DFT results

| Compound | Space group | Theory | Remark | Result |
|---|---|---|---|---|
| lithium hexafluorophosphate | R-3, no. 148 | r²SCAN | - | phonon cutoff frequency 934 1/cm; ω_LO,max at Γ 934 1/cm; mean vibrational frequency 412 1/cm; Debye temperature from the mean lattice vibrational frequency 790 K; largest gap in the vibrational density of states (VDOS) 141 1/cm; E_ZPE 76.6 meV atom⁻¹ |
| double perovskite Ca2AlTaO6 | - | r²SCAN | - | phonon cutoff frequency 851 1/cm; mean vibrational frequency 373 1/cm; Debye temperature from the mean lattice vibrational frequency 715 K; largest gap in the vibrational density of states (VDOS) 102 1/cm; E_ZPE 69.3 meV atom⁻¹; specific isochoric heat capacity c_v at T = 298 K 0.489 J/(g K) |
| As2 Cu1 Y1 Zn1 | P3m1, no. 156 | r²SCAN | - | phonon cutoff frequency 247 1/cm; ω_LO,max at Γ 238 1/cm; mean vibrational frequency 144 1/cm; Debye temperature from the mean lattice vibrational frequency 277 K; largest gap in the vibrational density of states (VDOS) 0 1/cm; E_ZPE 26.8 meV atom⁻¹ |
| F6 Mg1 W1 | R-3, no. 148 | r²SCAN+U | - | phonon cutoff frequency 671 1/cm; ω_LO,max at Γ 664 1/cm; mean vibrational frequency 284 1/cm; Debye temperature from the mean lattice vibrational frequency 544 K; largest gap in the vibrational density of states (VDOS) 53 1/cm; E_ZPE 52.7 meV atom⁻¹ |
| BaMg2Si2 | I4/mmm | r²SCAN | - | phonon cutoff frequency 360 1/cm; mean vibrational frequency 197 1/cm; Debye temperature from the mean lattice vibrational frequency 378 K; largest gap in the vibrational density of states (VDOS) 31 1/cm; E_ZPE 36.7 meV atom⁻¹; specific isochoric heat capacity c_v at T = 298 K 0.473 J/(g K) |
| hexagonal monocalcium aluminate | - | r²SCAN | - | phonon cutoff frequency 926 1/cm; ω_LO,max at Γ 926 1/cm; mean vibrational frequency 440 1/cm; Debye temperature from the mean lattice vibrational frequency 845 K; largest gap in the vibrational density of states (VDOS) 23 1/cm; E_ZPE 81.9 meV atom⁻¹ |
| Cr9 O2 S22 Sr6 | R-3, no. 148 | r²SCAN | - | phonon cutoff frequency 761 1/cm; mean vibrational frequency 216 1/cm; Debye temperature from the mean lattice vibrational frequency 415 K; largest gap in the vibrational density of states (VDOS) 271 1/cm; E_ZPE 40.2 meV atom⁻¹; specific isochoric heat capacity c_v at T = 298 K 0.504 J/(g K) |
| inverse spinel copper ferrite | Imma, no. 74 | r²SCAN+U | - | phonon cutoff frequency 701 1/cm; mean vibrational frequency 348 1/cm; Debye temperature from the mean lattice vibrational frequency 668 K; largest gap in the vibrational density of states (VDOS) 0 1/cm; E_ZPE 64.8 meV atom⁻¹; specific isochoric heat capacity c_v at T = 298 K 0.567 J/(g K) |
| Ag3 Nb1 S4 | P-43m, no. 215 | r²SCAN+rVV10 | - | phonon cutoff frequency 397 1/cm; ω_LO,max at Γ 397 1/cm; mean vibrational frequency 189 1/cm; Debye temperature from the mean lattice vibrational frequency 363 K; largest gap in the vibrational density of states (VDOS) 108 1/cm; E_ZPE 35.2 meV atom⁻¹ |
| ilmenite CdSnO3 | R-3 | r²SCAN | - | phonon cutoff frequency 628 1/cm; mean vibrational frequency 328 1/cm; Debye temperature from the mean lattice vibrational frequency 629 K; largest gap in the vibrational density of states (VDOS) 54 1/cm; E_ZPE 61.0 meV atom⁻¹; specific isochoric heat capacity c_v at T = 298 K 0.353 J/(g K) |
| CuMg(SeO3)2 | C2/m | r²SCAN | - | phonon cutoff frequency 954 1/cm; ω_LO,max at Γ 954 1/cm; mean vibrational frequency 369 1/cm; Debye temperature from the mean lattice vibrational frequency 708 K; largest gap in the vibrational density of states (VDOS) 138 1/cm; E_ZPE 68.7 meV atom⁻¹ |
| RbBa2Bi3O9 | P-3m1 | r²SCAN | has imaginary modes; may be too low, without LO-TO splitting | phonon cutoff frequency 508 1/cm |
| V5Ge3B | P63/mcm | r²SCAN | - | phonon cutoff frequency 631 1/cm; mean vibrational frequency 269 1/cm; Debye temperature from the mean lattice vibrational frequency 516 K; largest gap in the vibrational density of states (VDOS) 160 1/cm; E_ZPE 50.0 meV atom⁻¹; specific isochoric heat capacity c_v at T = 298 K 0.398 J/(g K) |
| Y5Ge4 | Cmce | r²SCAN | - | phonon cutoff frequency 195 1/cm; mean vibrational frequency 137 1/cm; Debye temperature from the mean lattice vibrational frequency 262 K; largest gap in the vibrational density of states (VDOS) 0 1/cm; E_ZPE 25.4 meV atom⁻¹; specific isochoric heat capacity c_v at T = 298 K 0.294 J/(g K) |
| platinum(II,IV) oxide | Pm-3n, no. 223 | r²SCAN | may be too low, without LO-TO splitting | phonon cutoff frequency 704 1/cm |
| Ba3 Fe2 O9 Te1 | P6_3mc, no. 186 | r²SCAN+U | - | phonon cutoff frequency 742 1/cm; mean vibrational frequency 306 1/cm; Debye temperature from the mean lattice vibrational frequency 587 K; largest gap in the vibrational density of states (VDOS) 37 1/cm; E_ZPE 56.9 meV atom⁻¹; specific isochoric heat capacity c_v at T = 298 K 0.381 J/(g K) |